Simulation summary

Task: estimate the r2SCAN result for Heusler CuAuZn2 (space group Fm-3m).
Answer: unit cell volume (16 atoms) 226.2 Å³

Q: What does r2SCAN give for Cd5SeS4 (space group I-4)?
A: The unit cell volume is 520.6 Å³ and the number of atoms in the cell is 20.

Q: What does LDA give for AlB2-type HfB2?
A: The unit cell volume is 28.54 Å³ and the number of atoms in the cell is 3.

Q: What does PBEsol give for CsAg3O2 (space group P-3m1)?
A: The unit cell volume (6 atoms) is 148.6 Å³.

Q: What does PBEsol give for SnGeSi12 (space group R3m)?
A: The unit cell volume (hexagonal axes) is 885.9 Å³ and the number of atoms in the cell is 42.

Task: estimate the optB88-vdW result for Rb4OBrI (space group I4mm).
Answer: unit cell volume (Z = 2) 525.6 Å³ and volume per atom 37.54 Å³

Task: estimate the PBEsol result for CoCu (space group P-6m2).
Answer: unit cell volume 22.01 Å³, number of atoms in the cell 2 and volume per atom 11.00 Å³

Q: What does r2SCAN+rVV10 give for C18H12N4 (space group P-1)?
A: The unit cell volume is 354.4 Å³, the number of atoms in the cell is 34 and the volume per atom is 10.42 Å³.

Q: What does r2SCAN give for TaAu2 (space group P6/mmm)?
A: The unit cell volume (Z = 1) is 51.36 Å³.

Task: estimate the r2SCAN result for CsC9 (space group P6/mmm).
Answer: unit cell volume (Z = 8) 1098 Å³

Q: What does HISS give for Hf2Zr2CN3 (space group P3m1)?
A: The unit cell volume (Z = 1) is 95.29 Å³ and the volume per atom is 11.91 Å³.

Task: estimate the B3PW91 result for MgGeN2 (space group I-42d).
Answer: unit cell volume (16 atoms) 187.9 Å³

Task: estimate the LDA result for AsNbO4 (space group Cmmm).
Answer: unit cell volume 138.9 Å³ and number of formula units Z 2

Q: What does PBEsol give for Ta2NbW3C4 (space group Pm)?
A: The unit cell volume (Z = 1) is 119.6 Å³.

Task: estimate the r2SCAN result for VIrB3 (space group Cmcm).
Answer: unit cell volume 176.4 Å³ and number of formula units Z 4

Task: estimate the PBE result for Fe2NiGa (space group Imma).
Answer: unit cell volume 381.4 Å³ and number of atoms in the cell 32

Q: What does SG4 give for TaMoN2 (space group P321)?
A: The unit cell volume is 131.0 Å³ and the number of atoms in the cell is 12.

Q: What does HISS give for Cu2In2SnSb (space group P-4m2)?
A: The unit cell volume is 131.1 Å³ and the number of formula units Z is 1.

Q: What does vdW-DF-cx give for full-Heusler Ni2HfSn?
A: The unit cell volume is 239.2 Å³ and the number of formula units Z is 4.

Task: estimate the PET-MAD-S 1.6 (machine-learned potential) result for Li9NTe3 (space group Pm-3m).
Answer: unit cell volume (13 atoms) 225.5 Å³

Q: What does PET-OMat-S (machine-learned potential) give for C15 ZrZn2 (space group Fd-3m)?
A: The unit cell volume is 406.9 Å³, the number of formula units Z is 8 and the volume per atom is 16.96 Å³.

Task: estimate the r2SCAN result for Sc3RhNi2Ge3 (space group Amm2).
Answer: unit cell volume 283.1 Å³ and number of atoms in the cell 18

Q: What does r2SCAN+rVV10 give for TaO2Cl (space group Cmcm)?
A: The unit cell volume (Z = 4) is 252.3 Å³ and the volume per atom is 15.77 Å³.

Q: What does r2SCAN+rVV10 give for GeVO4F (space group P2_1/m)?
A: The unit cell volume is 171.1 Å³ and the number of formula units Z is 2.

Q: What does r2SCAN give for luberoite (Pt5Se4)?
A: The unit cell volume (Z = 2) is 338.0 Å³.

Task: estimate the r2SCAN result for Mg4In4Sn (space group I4/mmm).
Answer: unit cell volume 423.4 Å³, number of formula units Z 2 and volume per atom 23.52 Å³

Q: What does r2SCAN give for B20 MnSi?
A: The unit cell volume is 94.59 Å³, the number of formula units Z is 4 and the volume per atom is 11.82 Å³.

Q: What does r2SCAN give for La2RhAu (space group R-3m)?
A: The unit cell volume (hexagonal axes) is 332.0 Å³, the number of atoms in the cell is 12 and the volume per atom is 27.67 Å³.

Task: estimate the r2SCAN+rVV10 result for Pt8Au (space group P-3m1).
Answer: unit cell volume (9 atoms) 138.1 Å³

Q: What does rev-vdW-DF2 give for Si2CGe (space group P-4m2)?
A: The unit cell volume (4 atoms) is 61.56 Å³ and the volume per atom is 15.39 Å³.

Task: estimate the PET-MAD-S 1.6 (machine-learned potential) result for MgCdSeTe (space group R3m).
Answer: unit cell volume (hexagonal axes) 369.3 Å³ and number of formula units Z 3

Q: What does r2SCAN give for Sc2Nb3Ge3 (space group Amm2)?
A: The unit cell volume is 575.0 Å³ and the number of formula units Z is 4.